Simulation summary

Q: What does r2SCAN+rVV10 give for Ba₃PdSe₅ (P2₁/m)?
A: The ρ_calc is 5.45 g/cm3, the formation energy with respect to competing phases is 79 meV per atom and the E_coh per atom is 4.36 eV per atom.

Task: estimate the r²SCAN result for YMnRh (Imma).
Answer: largest site-resolved magnetic moment 3.63 μB, spontaneous magnetization 0.00 T, magnitude of the spin polarisation P at the Fermi energy 0.0 % and energy of the lowest non-ferromagnetic order relative to the ferromagnetic state -126 meV per magnetic atom